Simulation summary

- V<sub>2</sub>Ru<sub>2</sub>Ge (No. 166): r2SCAN ρ × λ (worst axis) 14.5 ×10⁻¹⁶ Ω m²
- Sr<sub>3</sub>ScTa<sub>2</sub>O<sub>9</sub> (No. 164): r2SCAN ħω_p (intraband, unscreened) 3.01 eV, lowest unscreened intraband plasma energy over electric-field directions 2.93 eV, lowest plasmon energy ħω_pl 1.42 eV, width of the transparent region above the plasmon frequency 3.59 eV, total solar absorptance of an opaque surface 70 %, light transmittance τ<sub>v</sub> of a 10 nm layer 94 %
- Sc<sub>2</sub>RuCd<sub>2</sub> (No. 139): PBEsol+DMFT largest local d moment surviving at long times in the paramagnet 0.060 μ_B, maximum short-time (τ = 0) d-shell moment 1.446 μ_B, quasi-particle mass in units of the bare band mass 1.034
- Mn<sub>2</sub>AgZn<sub>9</sub> (No. 123): r2SCAN Mn 3d electron count per atom (filled states) 5.9, E<sub>F</sub>-referenced center of mass of the occupied Mn 3d partial DOS -2.84 eV, Ag 4d electron count per atom (filled states) 9.8, E<sub>F</sub>-referenced center of mass of the occupied Ag 4d partial DOS -5.73 eV, Zn 3d electron count per atom (filled states) 10, E<sub>F</sub>-referenced center of mass of the occupied Zn 3d partial DOS -7.77 eV
- MnP-type NiSi (No. 62): PET-OMat (a learned potential that was trained on PBE), at its own relaxed structure and not DFT's E<sub>f</sub> -0.48 eV atom⁻¹ [experiment: formation enthalpy -85.9 kJ/mol]
- ordered Hg<sub>0.5</sub>Cd<sub>0.5</sub>Te (No. 154): HSE06+D3 computed direct band gap 1.44 eV, D<sub>calc</sub> 8.02 g/cc
- Ti<sub>3</sub>Mo<sub>2</sub>Pt (No. 123), 6 GPa: r2SCAN volumetric change -2.911 %
- cubic K2PtBr6 (Fm-3m): r2SCAN electronic band gap at the r2SCAN level without SOC 1.24 eV
- WMoS2Te2 (R3m), Bi substituting for Mo, 1 in 4: rVV10 (remark: doubtful: the moment doesn't fit the electron count, so bands are partly filled on this k-mesh) computed highest occupied to lowest unoccupied eigenvalue gap 0.000 eV
- LiCuSb (F-43m), (100) surface: r2SCAN γ<sub>surf</sub> 0.94 J/m^2
- CaS(100) on K<sub>2</sub>HgO<sub>2</sub>(001), fit 2: r2SCAN+rVV10 work of separation 0.306 J/m^2, closest atomic contact across the interface 2.26 Å, interface dipole 1.46 eV
- Ga<sub>4</sub>Al<sub>2</sub>N<sub>4</sub>SbP (No. 8), (100) biaxial strain, ε = +3%: HSE06 DOS near E<sub>F</sub> (about ±0.4 eV) 0.054 states/eV per atom, strain energy per atom 24.35 meV atom⁻¹, average in-plane normal stress (+ tensile, − compressive) 8.437 GPa
- CaCo<sub>5</sub>P<sub>3</sub> (No. 63): r2SCAN (remark: metallic, and in good metals electrons carry most of the heat) B/G 1.76, longitudinal sound velocity 7.02 km s⁻¹, shear wave velocity 3.99 km s⁻¹, average acoustic velocity 4.43 km s⁻¹, T<sub>Debye</sub> 566 K, κ<sub>ph</sub>,min 1.5 W m⁻¹ K⁻¹
- Tl<sub>2</sub>NbCl<sub>6</sub> (No. 139): r2SCAN+rVV10 E<sub>f</sub> -1.49 eV atom⁻¹
- TiSnO<sub>3</sub> (No. 11), antisite Ti on the Sn sublattice (Ti<sub>Sn</sub>): HSE06 E(-2/-3) - E<sub>VBM</sub> 2.77 eV, E<sub>CBM</sub> - E(-2/-3) 0.31 eV
- Na<sub>2</sub>CdSnS<sub>4</sub> (No. 5): HSE06 E<sub>f</sub> -0.89 eV atom⁻¹
- La<sub>4</sub>InBiO (No. 63): r2SCAN+rVV10 total spin magnetization with SOC 1.49 μB per formula unit
- Ge<sub>0.07</sub>Sb<sub>0.1</sub>Se<sub>0.83</sub> glass: r2SCAN with HSE06's shift (remark: a learned potential made the glass; this method failed a lab check: Tauc gap, between like materials) computed Tauc gap 1.390 eV
- Sc<sub>2</sub>Si (No. 129): r2SCAN average atomic basin volume of scandium from Bader analysis 13.0 Å³, average atomic basin volume of silicon from Bader analysis 33.0 Å³
- CsAgCl2 (P4/nmm): r2SCAN+rVV10 ab-plane effective electron mass 0.35 m_e, c-axis electron effective mass 0.41 m_e
- SiGe(110) on ZnSnP<sub>2</sub>(110): r2SCAN+rVV10 work of separation 2.43 J/m^2, minimum atom–atom separation across the interface 2.27 Å
- Li(100) on SrPd<sub>5</sub>(10-10): r2SCAN+rVV10 work of separation 2.92 J/m^2, closest atomic contact across the interface 2.32 Å, Φ(Li) − Φ(SrPd<sub>5</sub>) -2.24 eV
- HfVW (No. 74): r2SCAN computed electronic band gap 0.00 eV
- C<sub>11</sub>H<sub>10</sub>Cl<sub>2</sub>N<sub>4</sub>OZn (No. 43): r2SCAN+rVV10 and r2SCAN Fröhlich coupling constant α for electrons 8.94, average LO phonon energy 29 meV